DFT results

Crystal  Symmetry  System  Method  Remark  Result
BiOBr/PtSTe van der Waals heterostructure  -  -  r²SCAN+rVV10  -  binding energy per unit area 12.4 meV/Å²; interfacial distance 3.66 angstrom; potential step due to the interface dipole -0.0247 eV
triclinic Eu2(C2O4)(HPO3)2·4H2O  P-1, no. 2  -  HSE  -  ε_∞ 2.55; index of refraction (n) 1.60; Δn 0.088; electronic zero-frequency reflectivity R(0) 0.053; electronic polarizability α_e 26.4 Å³ per formula unit
FeCoB  Fmmm  -  r²SCAN  -  mass per unit volume 7.87 g/cc; E_compound − E_competing phases 45 meV per atom; cohesive energy 5.41 eV atom⁻¹; N(E_F) 0.51 per eV per atom
tetragonal MgRu2S3  I4/mmm, no. 139  -  r²SCAN  -  mass per unit volume 4.60 g/cc; E_compound − E_competing phases 220 meV per atom; cohesive energy 4.55 eV atom⁻¹; N(E_F) 0.24 per eV per atom
monoclinic C4H20I8N2O4Sb2  P2_1/c, no. 14  -  HSE  -  theoretical band-gap energy 2.60 eV
orthorhombic ScCuGe  Pnma, no. 62  -  r²SCAN  -  electronic DOS at the Fermi energy 0.20 per eV per atom
orthorhombic Pt2GaSi  Pmmn, no. 59  -  r²SCAN  -  electronic DOS at the Fermi energy 0.32 per eV per atom
monoclinic ZnCoO3  C2/c, no. 15  -  r²SCAN+U  -  F_vib including zero-point energy at 50 K 74 meV per atom; F_vib including zero-point energy at 100 K 73 meV per atom; F_vib including zero-point energy at 200 K 65 meV per atom; F_vib including zero-point energy at 298 K 51 meV per atom; F_vib including zero-point energy at 600 K -26 meV per atom; F_vib including zero-point energy at 1000 K -183 meV per atom
trigonal LiPuSnCl6  P-31c, no. 163  -  r²SCAN+rVV10  -  electron band mass 28.00 mₑ
tetragonal ordered Mg0.5Hg0.5Te  P-4m2, no. 115  -1% (001) biaxial strain  GGA-PBEsol  -  strain energy per atom 0.803 meV per atom; average in-plane stress (tensile positive) -0.383 GPa
tetragonal Ag2GaAlTe4  I-4, no. 82  -  r²SCAN+rVV10  -  slope of E_g versus pressure 75.5 meV/GPa; theoretical bandgap volume deformation potential α_V -3.74 eV; theoretical hydrostatic deformation potential of the lowest direct gap (dE/d ln V) -3.74 eV; B 49.6 GPa
a-Sb16Ge9Se75  -  -  r²SCAN+rVV10  a learned potential made the glass  harmonic lattice specific heat C_V at 500 K 0.288 J/(g K); harmonic lattice specific heat C_V at 600 K 0.289 J/(g K)